SevenNet-0 (machine-learned potential) run on Heusler VNi2Sn finished: unit cell volume = 220.7 Å³, number of formula units Z = 4, volume per atom = 13.79 Å³
DFT (PBE) run on cubic GaSb finished: unit cell volume (8 atoms) = 240.0 Å³
CAM-B3LYP run on MgNbOsGa [F-43m, no. 216] finished: volume of the conventional unit cell (16 atoms) = 244.2 Å³
r²SCAN+U run on LaNiInRuO6 [R3, no. 146] finished: cell volume (hexagonal axes, Z = 3) = 359.1 Å³
DFT (PBEsol) run on Rb3P [P63/mmc, no. 194] finished: cell volume V = 313.9 Å³, number of atoms in the cell = 8
DFT (PBEsol) run on ZnTl2Se4 [P-42m, no. 111] finished: unit cell volume = 192.8 Å³, number of formula units Z = 1
DFT (r2SCAN) run on Pa3Rh3Sb4 [I-43d, no. 220] finished: cell volume (40 atoms) = 886.4 Å³
rev-vdW-DF2 run on AuGaSeTe [P-6m2] finished: unit cell volume (Z = 2) = 228.5 Å³
r²SCAN+U run on MnSbO4 [Cmmm] finished: volume of the unit cell (Z = 2) = 136.7 Å³
DFT (r2SCAN) run on La4C5 [Pbam, no. 55] finished: volume of the conventional unit cell = 357.1 Å³, number of formula units Z = 2, volume per atom = 19.84 Å³
hybrid DFT (HSE06) run on BaSrZn2SiGa [P3m1, no. 156] finished: cell volume V (Z = 1) = 161.5 Å³
mBEEF run on ScHf3C2Te2 [P3m1, no. 156] finished: unit cell volume (8 atoms) = 137.8 Å³, volume per atom = 17.22 Å³
r²SCAN+rVV10 run on SnZnO2 [P21/m] finished: unit cell volume (Z = 2) = 117.8 Å³
PET-MAD-S 1.6 (machine-learned potential) run on RbSr2Ca3 [P4/mmm] finished: unit cell volume = 316.5 Å³, number of atoms in the cell = 6
r²SCAN+SOC run on Zn4Si [Cmmm] finished: unit cell volume = 158.2 Å³, number of formula units Z = 2
DFT (PBE) run on Ni3FeSi4 [R3] finished: cell volume V (hexagonal axes) = 271.9 Å³, number of formula units Z = 3
DFT (r2SCAN) run on Rh3Zn3Sb [R-3m, no. 166] finished: cell volume V (hexagonal axes) = 330.1 Å³, number of atoms in the cell = 21
GFN1-xTB (tight binding) run on AgBrCl [P21/m] (remark: doubtful: it relaxed to a cell whose proportions differ from the given one's by over 8%) finished: unit cell volume = 153.5 Å³, number of formula units Z = 2
r²SCAN+rVV10 run on ZnInO(PO4) [C2/c] finished: volume of the unit cell (Z = 4) = 381.1 Å³
r²SCAN+rVV10 run on CoSn3F3 [Im-3, no. 204] finished: conventional cell volume = 936.3 Å³, number of formula units Z = 8
DFT (r2SCAN) run on Sc4GeCSb [Cmcm] finished: cell volume V (28 atoms) = 559.2 Å³
hybrid DFT (HSE06) run on rutile-type IrO2 finished: volume of the unit cell (6 atoms) = 62.67 Å³
DFT (r2SCAN) run on β-Ca3N2 finished: unit cell volume (hexagonal axes) = 542.7 Å³, number of atoms in the cell = 30
DFT (r2SCAN) run on BaIn2Po4 [Cccm, no. 66] finished: unit-cell volume (28 atoms) = 1161 Å³